Computed values

| formula | symmetry | case | theory | remark | result |
|---|---|---|---|---|---|
| La4Pt2ThTe8 | I-4 | - | r2SCAN+rVV10 | - | volume per atom 31.1 Å3/atom |
| Rb2CuTaSe4 | Fddd | interstitial Se | r2SCAN+rVV10 with HSE06 band edges | - | ε(+/0) − E_v 0.33 eV; E_c − ε(+/0) 2.58 eV; ε(0/-) − E_v 2.33 eV; E_c − ε(0/-) 0.58 eV; ε(-/2-) − E_v 2.86 eV; E_c − ε(-/2-) 0.05 eV |
| Gd2Be2GeO7 | P-421m | absolute temperature 300 K | DFT (r2SCAN) | - | κ_lat 6.0 W m⁻¹ K⁻¹; isotopically pure lattice thermal conductivity 6.1 W m⁻¹ K⁻¹; κ_ph with boundary scattering for 100 nm grains 3.3 W m⁻¹ K⁻¹; lattice contribution to the thermal diffusivity 2.4 mm²/s; volumetric specific heat at constant volume 2.56 MJ/(m³ K); heat-capacity-weighted relative anharmonic linewidth (% of phonon frequency) 1.9 |
| CaF2(111) [Fm-3m] on GeSb2Te4(0001) [R-3m] | - | - | r2SCAN+rVV10 with HSE06 band edges | - | valence band offset of CaF2 with respect to GeSb2Te4 -5.53 eV; conduction band offset of CaF2 with respect to GeSb2Te4 3.73 eV |
| Ca4GeSi | R-3m | - | DFT (r2SCAN) | - | shortest Ca–Ge distance 3.10 Å; shortest Ca–Si distance 3.10 Å |
| Nb4Co4Si7 | I4/mmm | (100) face, treated as non-magnetic | DFT (r2SCAN) | - | surface formation energy 2.29 J m-2 |
| Ba3P4 | Fdd2 | - | HSE06 + spin-orbit coupling | - | intrinsic σ/τ along the a axis at 600 K 0.00013 ×10¹⁸ per Ω m s; intrinsic σ/τ along the a axis at 900 K 0.0085 ×10¹⁸ per Ω m s; b-axis electrical conductivity per relaxation time σ/τ of the undoped material at 600 K 0.00012 ×10¹⁸ per Ω m s; b-axis electrical conductivity per relaxation time σ/τ of the undoped material at 900 K 0.0093 ×10¹⁸ per Ω m s; intrinsic electrical conductivity in the c direction divided by the relaxation time at 600 K 0.00010 ×10¹⁸ per Ω m s; intrinsic electrical conductivity in the c direction divided by the relaxation time at 900 K 0.0081 ×10¹⁸ per Ω m s |
| Ba2PdO3 | Immm | - | r2SCAN + spin-orbit coupling | The undoped crystal's own electrons and holes change the coefficient by 10 μV/K or more up to 10¹⁸ per cm³ at 300 K, up to 10²⁰ at 600 K and up to 10²⁰ at 900 K, and the second set's often at heavier doping and lower temperature too. Those values, of which some even have their sign reversed, hang on the gap, and on giving electrons and holes the same relaxation time. r2SCAN usually makes a gap too narrow. HSE06 gives these bands a gap of 1.70 eV | Seebeck coefficient at zero doping and 300 K with 1/τ(E) ∝ DOS(E) -512 μV/K; Seebeck coefficient at zero doping and 600 K with 1/τ(E) ∝ DOS(E) -288 μV/K; Seebeck coefficient at zero doping and 900 K with 1/τ(E) ∝ DOS(E) -228 μV/K |
| PbGe2Te3 | P3m1 | - | r2SCAN+rVV10 | - | mass per unit volume 6.94 g/cm³; formation energy ΔE_cp relative to the most competing phases 45 meV atom⁻¹; cohesion energy 3.29 eV atom⁻¹ |
| Zr4AgGa | I422 | uniaxially strained by -1.6% along [100] | DFT (r2SCAN) | - | electronic density of states near the Fermi level (within about 0.2 eV) 1.059 states/eV per atom; strain energy per atom 1.545 meV atom⁻¹; uniaxial normal stress (compression negative) -1.258 GPa |
| HfTiPd14 | P4/mmm | - | DFT (r2SCAN) | - | calculated band gap including spin-orbit coupling 0.00 eV |
| U3Cu3Sn4 | I-43d | - | DFT (r2SCAN) | - | U 6d projected DOS at the Fermi level (states/eV per U atom) 0.39; U 5f projected DOS at the Fermi level (states/eV per U atom) 1.19; Cu 3d projected DOS at the Fermi level (states/eV per Cu atom) 0.082; Sn 5s projected DOS at the Fermi level (states/eV per Sn atom) 0.024; Sn 5p projected DOS at the Fermi level (states/eV per Sn atom) 0.34 |
| La3Ni4Ge4 | Immm | (010) surface, ending in La3Ni4Ge4 over La3Ni4Ge4 | DFT (r2SCAN) | - | outward displacement of the outermost Ni atoms relative to the slab centre -0.28 Å |
| CuGePSe | R3m | - | DFT (r2SCAN) | - | plasma frequency ω_p 1.47 eV; rms electron group velocity at E_F 3.83 ×10⁵ m/s; ρ_0 × λ 91.0 ×10⁻¹⁶ Ω m²; lowest free-carrier plasma energy 1.10 eV; maximum Drude plasma frequency 1.63 eV; ρ × λ (best axis) 77.1 ×10⁻¹⁶ Ω m² |
| AcCdSi | Imma | - | DFT (r2SCAN) | - | ρλ along the worst axis 35.6 ×10⁻¹⁶ Ω m² |
| La2YLuO6 | P21/c | Ba substituting for La, substitution level 1/8 | HISS | - | calculated widest band gap in the vicinity of the Fermi level 4.816 eV; calculated electronic gap between occupied and empty levels 2.305 eV; net spin magnetization integrated over the cell 1 Bohr magnetons; largest atomic spin magnetic moment 0.845 Bohr magnetons |